First-principles data

r2SCAN meta-GGA predicts that YB₂C₂ (P4/mbm, #127) has an rms atomic displacement of yttrium per Cartesian direction at 0 K of 0.035 Å, an rms atomic displacement of boron per Cartesian direction at 0 K of 0.053 Å and an rms atomic displacement of carbon per Cartesian direction at 0 K of 0.052 Å.
r2SCAN meta-GGA gives Ca₃CuIrO₆ (C2/c, #15) an rms atomic displacement of calcium per Cartesian direction at 0 K of 0.048 Å, an rms atomic displacement of copper per Cartesian direction at 0 K of 0.042 Å, an rms atomic displacement of iridium per Cartesian direction at 0 K of 0.026 Å and an rms atomic displacement of oxygen per Cartesian direction at 0 K of 0.058 Å.
r2SCAN meta-GGA gives Mg₂ZnAs₂ (P3m1, #156) an rms atomic displacement of magnesium per Cartesian direction at 0 K of 0.064 Å, an rms atomic displacement of zinc per Cartesian direction at 0 K of 0.050 Å and an rms atomic displacement of arsenic per Cartesian direction at 0 K of 0.043 Å.
r2SCAN+U gives NiMnF₆ (R-3, #148) an rms atomic displacement of nickel per Cartesian direction at 0 K of 0.040 Å, an rms atomic displacement of manganese per Cartesian direction at 0 K of 0.036 Å and an rms atomic displacement of fluorine per Cartesian direction at 0 K of 0.061 Å.
r2SCAN+U predicts that CuCo₂(PO₄)₂ (P-1, #2) has an rms atomic displacement of copper per Cartesian direction at 0 K of 0.042 Å, an rms atomic displacement of cobalt per Cartesian direction at 0 K of 0.042 Å, an rms atomic displacement of phosphorus per Cartesian direction at 0 K of 0.039 Å and an rms atomic displacement of oxygen per Cartesian direction at 0 K of 0.056 Å.
r2SCAN+U predicts that Mn₂CrSbO₆ (P2₁/c, #14) has an rms atomic displacement of manganese per Cartesian direction at 0 K of 0.045 Å, an rms atomic displacement of chromium per Cartesian direction at 0 K of 0.036 Å, an rms atomic displacement of antimony per Cartesian direction at 0 K of 0.028 Å and an rms atomic displacement of oxygen per Cartesian direction at 0 K of 0.056 Å.
r2SCAN meta-GGA gives KAgP2O6 (P21/c) an rms atomic displacement of potassium per Cartesian direction at 0 K of 0.065 Å, an rms atomic displacement of silver per Cartesian direction at 0 K of 0.050 Å, an rms atomic displacement of phosphorus per Cartesian direction at 0 K of 0.047 Å and an rms atomic displacement of oxygen per Cartesian direction at 0 K of 0.066 Å.
r2SCAN+U predicts that SrNiP₂O₇ (P2₁/c, #14) has an rms atomic displacement of strontium per Cartesian direction at 0 K of 0.041 Å, an rms atomic displacement of nickel per Cartesian direction at 0 K of 0.041 Å, an rms atomic displacement of phosphorus per Cartesian direction at 0 K of 0.040 Å and an rms atomic displacement of oxygen per Cartesian direction at 0 K of 0.058 Å.
r2SCAN+rVV10 predicts that AgCrP2S6 (P2/c) has an rms atomic displacement of silver per Cartesian direction at 0 K of 0.059 Å, an rms atomic displacement of chromium per Cartesian direction at 0 K of 0.044 Å, an rms atomic displacement of phosphorus per Cartesian direction at 0 K of 0.047 Å and an rms atomic displacement of sulfur per Cartesian direction at 0 K of 0.054 Å.
r2SCAN+rVV10 predicts that Rb6OBr4 (R-3c) has an rms atomic displacement of rubidium per Cartesian direction at 0 K of 0.055 Å, an rms atomic displacement of oxygen per Cartesian direction at 0 K of 0.070 Å and an rms atomic displacement of bromine per Cartesian direction at 0 K of 0.059 Å.
r2SCAN meta-GGA predicts that AlAsTe (Pca2₁, #29) has an rms atomic displacement of aluminum per Cartesian direction at 0 K of 0.056 Å, an rms atomic displacement of arsenic per Cartesian direction at 0 K of 0.041 Å and an rms atomic displacement of tellurium per Cartesian direction at 0 K of 0.036 Å.
r2SCAN meta-GGA predicts that monoclinic Cr₃Se₄ has an rms atomic displacement of chromium per Cartesian direction at 0 K of 0.044 Å and an rms atomic displacement of selenium per Cartesian direction at 0 K of 0.041 Å.
r2SCAN+U gives bismuth nickelate (P-1, #2) an rms atomic displacement of bismuth per Cartesian direction at 0 K of 0.029 Å, an rms atomic displacement of nickel per Cartesian direction at 0 K of 0.039 Å and an rms atomic displacement of oxygen per Cartesian direction at 0 K of 0.056 Å.
r2SCAN+rVV10 gives RbVSe2 (Fddd) an rms atomic displacement of rubidium per Cartesian direction at 0 K of 0.058 Å, an rms atomic displacement of vanadium per Cartesian direction at 0 K of 0.048 Å and an rms atomic displacement of selenium per Cartesian direction at 0 K of 0.051 Å.
r2SCAN meta-GGA gives Y₃Al₅S₁₂ (Ia-3d, #230) an rms atomic displacement of yttrium per Cartesian direction at 0 K of 0.041 Å, an rms atomic displacement of aluminum per Cartesian direction at 0 K of 0.051 Å and an rms atomic displacement of sulfur per Cartesian direction at 0 K of 0.050 Å.
r2SCAN meta-GGA gives GeSi3 (P-4m2) an rms atomic displacement of germanium per Cartesian direction at 0 K of 0.040 Å and an rms atomic displacement of silicon per Cartesian direction at 0 K of 0.048 Å.